| formula | space group | functional | reflectivity (450 nm) [%] | reflectivity (550 nm) [%] | reflectivity (633 nm) [%] | reflectivity (650 nm) [%] |
|---|---|---|---|---|---|---|
| Zr5Ti | Amm2, No. 38 | r²SCAN | 62 | 63 | 64 | 63 |
| Ti7MoN8 | Fm-3m | r²SCAN | 43 | 75 | 84 | 84 |
| CoN2Se2 | C2/m | r2SCAN+rVV10 | 39 | 39 | 38 | 39 |
| NiRh4Ir5 | P4/mmm | r²SCAN | 77 | 79 | 78 | 79 |
| Ba3Si2N4 | Imma, No. 74 | r²SCAN | 17 | 13 | 19 | 19 |
| Ba8RhPdPt2 | Cmmm, No. 65 | r²SCAN | 32 | 39 | 49 | 52 |
| AgSnIrS3 | Cmcm, No. 63 | r²SCAN | 36 | 41 | 36 | 37 |
| HfZrGa2 | Amm2, No. 38 | r²SCAN | 40 | 43 | 47 | 46 |